Calculated properties

## Cs3Rb2UO6 (space group C2/m)
DFT (r2SCAN) results
volume magnetization μ0M: 0.043 T
spin polarization P at the Fermi energy: -99 %

## CsTl2NpI8 (space group P-1)
r2SCAN+U results
volume magnetization μ0M: 0.065 T
spin polarization P at the Fermi energy: 9 %

## Cs₃HfF₈ (space group I4̄2m)
DFT (r2SCAN) results
volume magnetization μ0M: 0.048 T
spin polarization P at the Fermi energy: -100 %

## YSc₂Fe₉ (space group R3̄m)
DFT (r2SCAN) results
volume magnetization μ0M: 1.25 T
spin polarization P at the Fermi energy: -43 %

## KCuOsBr₆ (space group P312)
r2SCAN+rVV10 results
volume magnetization μ0M: 0.087 T
spin polarization P at the Fermi energy: -100 %

## NaCoCrSe₃ (space group P2₁/m)
DFT (r2SCAN) results
volume magnetization μ0M: 0.008 T
spin polarization P at the Fermi energy: 53 %

## CuP₃O₉ (space group P2₁2₁2₁)
DFT (r2SCAN) results
volume magnetization μ0M: 0.16 T

## Fe3Ni2Pd2 (space group Cmmm)
DFT (r2SCAN) results
volume magnetization μ0M: 1.49 T
spin polarization P at the Fermi energy: -59 %

## VNi6Ir (space group Amm2)
DFT (r2SCAN) results
volume magnetization μ0M: 0.39 T
spin polarization P at the Fermi energy: -67 %

## UGe₃S₆ (space group P2₁/m)
r2SCAN+rVV10 results
volume magnetization μ0M: 0.10 T

## Co₄As₃S₅ (space group R3)
DFT (r2SCAN) results
volume magnetization μ0M: 0.068 T
spin polarization P at the Fermi energy: 100 %

## AgCu₃Ni₄O₁₂ (space group Im3̄)
r2SCAN+U results
volume magnetization μ0M: 0.13 T
spin polarization P at the Fermi energy: 100 %

## NpCl₃ (neptunium(III) chloride) (space group P6₃/m)
r2SCAN+U results
volume magnetization μ0M: 0.45 T

## Ba₆Zn₂In (space group Immm)
DFT (r2SCAN) results
volume magnetization μ0M: 0.023 T
spin polarization P at the Fermi energy: -6 %

## Na2TlCu2Cl6 (space group P-1)
r2SCAN+rVV10 results
volume magnetization μ0M: 0.044 T
spin polarization P at the Fermi energy: -100 %

## MnAm₂SbO₇ (space group Imma)
r2SCAN+U results
volume magnetization μ0M: 1.32 T
spin polarization P at the Fermi energy: 100 %

## Mn2CrTiTe6 (space group R3)
r2SCAN+rVV10 results
volume magnetization μ0M: 0.54 T
spin polarization P at the Fermi energy: 93 %

## Sc₁₂C₅N (space group C2/m)
DFT (r2SCAN) results
volume magnetization μ0M: 0.018 T
spin polarization P at the Fermi energy: 2 %

## C6H6Cl2CuN4 (space group P-1)
r2SCAN+rVV10 results
volume magnetization μ0M: 0.052 T

## C18H32CuN2O8P2 (space group P-1)
r2SCAN+rVV10 results
volume magnetization μ0M: 0.021 T

## trirutile-type LiV₂F₆
r2SCAN+U results
volume magnetization μ0M: 0.58 T
spin polarization P at the Fermi energy: 100 %

## CuNi₂(PO₄)₂ (space group P2₁/c)
r2SCAN+U results
volume magnetization μ0M: 0.25 T

## MgMn₅FeO₁₂ (space group P1)
r2SCAN+U+rVV10 results
volume magnetization μ0M: 0.63 T

## CuRhO3 (space group Cmmm)
DFT (r2SCAN) results
volume magnetization μ0M: 0.18 T
spin polarization P at the Fermi energy: -71 %

## Rb₄Cu₃PuCl₁₂ (space group Fmmm)
r2SCAN+U+rVV10 results
volume magnetization μ0M: 0.069 T
spin polarization P at the Fermi energy: 73 %

## CrSb2Se4 (space group C2/m)
r2SCAN+rVV10 results
volume magnetization μ0M: 0.26 T
spin polarization P at the Fermi energy: 100 %

## HfNb3S6 (space group P6322)
DFT (r2SCAN) results
volume magnetization μ0M: 0.056 T
spin polarization P at the Fermi energy: 71 %

## VMnRuZn (space group F4̄3m)
DFT (r2SCAN) results
volume magnetization μ0M: 0.46 T
spin polarization P at the Fermi energy: -55 %

## K₃Ce₃PaS₈ (space group R3̄m)
r2SCAN+rVV10 results
volume magnetization μ0M: 0.11 T

## CuZnRhO₄ (space group Imma)
DFT (r2SCAN) results
volume magnetization μ0M: 0.31 T
spin polarization P at the Fermi energy: -100 %

## Ti₃VPd₁₂ (space group P4/mmm)
DFT (r2SCAN) results
volume magnetization μ0M: 0.091 T
spin polarization P at the Fermi energy: 56 %

## LaBi₃Mn₄O₁₂ (space group Pm)
DFT (r2SCAN) results
volume magnetization μ0M: 0.78 T
spin polarization P at the Fermi energy: 100 %